| crystal | symmetry | system | functional | coefficient of the T-linear term in the electronic heat capacity [mJ/(mol K²)] |
|---|---|---|---|---|
| orthorhombic Al8NiTa2Ti | Pmm2 | - | PBEsol+DMFT | 12.71 |
| monoclinic Co2Ag2Ru3 | C2/m | - | PBEsol+DMFT | 42.616 |
| D022 Al3Ti | - | - | PBEsol+DMFT | 4.492 |
| orthorhombic NiZr2P | Amm2 | - | PBEsol+DMFT | 7.400 |
| rhombohedral AgCo7Ta4 | R-3m | -1% uniaxial strain along [1-100] | PBEsol+DMFT | 49.37 |
| tetragonal PdTa | P4/nmm | - | PBEsol+DMFT | 2.300 |
| hexagonal Zn2Ti | P-62m | on the lattice of ScZn2 | PBEsol+DMFT | 7.206 |
| TaNiCuAl | F-43m | - | PBEsol+DMFT | 4.448 |
| monoclinic V2Co2Se3S3 | Pm | 1 + 1 superlattice | PBEsol+DMFT | 22.71 |
| BaCuSO | Pmmm | +1.5% uniaxial strain along [001], other dimensions held | PBEsol+DMFT | 4.608 |
| tetragonal GaRh2Ta | P4/mmm | - | PBEsol+DMFT | 4.532 |
| trigonal Ni2IrV2Si4 | P3m1 | +2% uniaxial strain along [0001], other dimensions held | PBEsol+DMFT | 40.149 |